{"formula": "Zr₅Al₄", "sg": "P6₃/mcm", "xc": "PET-MAD corrected by r2SCAN, by thermodynamic integration", "latent heat of melting from a potential corrected by density functional theory [kJ/mol]": 189.0, "solid-to-liquid volume change predicted by a DFT-corrected ML potential [%]": 2.9, "melting temperature [K]": 1770}
{"formula": "monoclinic NdNbO₄", "xc": "PET-OMat corrected by r2SCAN, by thermodynamic integration", "latent heat of melting from a potential corrected by density functional theory [kJ/mol]": 123.0, "solid-to-liquid volume change predicted by a DFT-corrected ML potential [%]": 9.6, "melting temperature [K]": 2100}
{"formula": "Ba₂CaUO₆", "sg": "P2₁/c", "xc": "PET-OMat corrected by r2SCAN, by thermodynamic integration", "latent heat of melting from a potential corrected by density functional theory [kJ/mol]": 287, "solid-to-liquid volume change predicted by a DFT-corrected ML potential [%]": 19.0, "melting temperature [K]": 2428}
{"formula": "Ho3Al2", "sg": "P42/mnm", "xc": "PET-OMat corrected by r2SCAN, by thermodynamic integration", "latent heat of melting from a potential corrected by density functional theory [kJ/mol]": 74.0, "solid-to-liquid volume change predicted by a DFT-corrected ML potential [%]": 2.0, "melting temperature [K]": 1328}